{"formula": "anorthite (CAS2)", "sg": "P-1, #2", "case": "N_{O}, lattice site 2i, frac. coords [0.01, 0.07, 0.33]", "xc": "r²SCAN with HSE06 band edges", "300 K emission peak width (FWHM) for capture of a CBM electron by the 0 charge state [eV]": 0.82}
{"formula": "Li4Ta3NbO12", "sg": "R3", "case": "Eu on Li's site, site 3a at 0 0 0", "xc": "r²SCAN with HSE06 band edges", "remark": "further charges may be stable", "PL band width W(300 K) for hole capture by the +1 state [eV]": 0.53}
{"formula": "ordered Cd0.5Zn0.5S", "sg": "Pmc21, #26", "case": "S_{i}", "xc": "r²SCAN with HSE06 band edges", "300 K emission peak width (FWHM) for capture of a CBM electron by the +1 charge state [eV]": 0.36}
{"formula": "RbSbS2", "sg": "P-1, #2", "case": "V_{S}, lattice site 2i, frac. coords [0.33, 0.98, 0.37]", "xc": "r²SCAN+rVV10 with HSE06 band edges", "remark": "further charges may be stable", "300 K emission peak width (FWHM) for capture of a CBM electron by the +1 charge state [eV]": 0.43}
{"formula": "boron subarsenide (B6As)", "sg": "R-3m, #166", "case": "Se_{As}", "xc": "r²SCAN with HSE06 band edges", "remark": "further charges may be stable", "PL band width W(300 K) for hole capture by the 0 state [eV]": 0.34}
{"formula": "La3InO6", "sg": "Cmc21, #36", "case": "La_{i}", "xc": "r²SCAN with HSE06 band edges", "remark": "further charges may be stable", "PL band width W(300 K) for hole capture by the +1 state [eV]": 0.62}
{"formula": "orthorhombic La2TiO5", "case": "Al_{Ti}", "xc": "r²SCAN with HSE06 band edges", "300 K emission peak width (FWHM) for capture of a CBM electron by the 0 charge state [eV]": 0.76}
{"formula": "Cu2WO4", "sg": "P-1, #2", "case": "Gd_{Cu}, lattice site 2i, frac. coords [0.22, 0.7, 0.4]", "xc": "r²SCAN with HSE06 band edges", "remark": "further charges may be stable", "PL band width W(300 K) for hole capture by the +1 state [eV]": 0.38}